DFT results

copper ditelluride (CuTe2) (P-3m1) by r2SCAN+rVV10 → E_exf per unit area 56.6 meV Å⁻², per-atom exfoliation energy 259 meV per atom, E_exf (unrelaxed layer) 75.1 meV Å⁻², Fermi-level DOS of the isolated layer 1.25 per eV per atom, work function of the layer 5.14 eV
YPSe3S (P-1) by r2SCAN+rVV10 → E_exf per unit area 14.4 meV Å⁻², per-atom exfoliation energy 54 meV per atom, single-layer ionisation potential 6.31 eV, electron affinity of an isolated layer 4.49 eV
K2Zr3Te4 (R3m) by rev-vdW-DF2 → E_exf per unit area 31.1 meV Å⁻²
Np2VCl8 (C2/m) by r2SCAN+U+rVV10 → E_exf per unit area 12.2 meV Å⁻², per-atom exfoliation energy 51 meV per atom, exfoliation energy from a more stable stacking 13.7 meV Å⁻²
GaVI4 (P2/m) by r2SCAN+U+rVV10 → E_exf per unit area 13.6 meV Å⁻², per-atom exfoliation energy 68 meV per atom, exfoliation energy from a more stable stacking 13.9 meV Å⁻², Fermi-level DOS of the isolated layer 0.24 per eV per atom, band overlap energy of an isolated layer 0.27 eV
MgCoCl4 (P2/m) by r2SCAN+U+rVV10 → E_exf per unit area 12.3 meV Å⁻², per-atom exfoliation energy 46 meV per atom, single-layer ionisation potential 7.89 eV, electron affinity of an isolated layer 4.58 eV
Zr2PTe2 (R-3m) by r2SCAN+D4 → E_exf per unit area 17.21 meV Å⁻²
NbSe2Cl2 (P-1) by r2SCAN+rVV10 → E_exf per unit area 15.2 meV Å⁻², per-atom exfoliation energy 55 meV per atom, single-layer ionisation potential 5.53 eV, electron affinity of an isolated layer 4.15 eV, vertical distance between the top and bottom atoms of a layer 4.36 Å